First-principles data

Q: What does DFT-r2SCAN give for VB3 (space group C2/m)?
A: The small-sphere absorption in water over the 400–700 nm range is 11 μm²/μm³ and the small-sphere absorption in water over the 700–1350 nm range is 4.1 μm²/μm³.

Task: estimate the DFT-r2SCAN result for Ir2CsAs2 (space group I4/mmm).
Answer: small-sphere absorption in water over the 400–700 nm range 12 μm²/μm³ and small-sphere absorption in water over the 700–1350 nm range 5.4 μm²/μm³